Compound & Space group & Method & Result \\
\hline
AlPtNiTi & F-43m & DFT-r2SCAN & unit-cell volume (16 atoms) 222.6 Å³ \\
AlBSb2 & P-4m2 & DFT-r2SCAN & cell volume 94.70 Å³; number of formula units Z 1; volume per atom 23.68 Å³ \\